Simulation summary

According to r2SCAN+rVV10 shifted to the HSE06 gap, Fr₂AgAlI₆ (francium silver aluminum iodide) (Fm3̄m, cubic) has a direct contribution to the absorption coefficient at 589 nm of 4.3 per μm and an ideal PCE at 0.5 μm absorber thickness (direct transitions only) of 18.1 %.